Computed values

AgInGeO4 (space group I-4) by MACE-MPA-0 (machine-learned potential) -> volume of the conventional unit cell (14 atoms) 243.3 Å³
tetragonal KIn3Se4 (space group I422, #97) by r²SCAN+rVV10 -> unit cell volume 439.7 Å³, number of formula units Z 2
TaMoSeTe3 (space group P-3m1) by rev-vdW-DF2 -> unit cell volume 297.6 Å³, number of formula units Z 2
tetragonal HfPdCuGe2 (space group I-4m2, #119) by HSE12s+SOC -> cell volume V (Z = 2) 159.7 Å³, volume per atom 15.97 Å³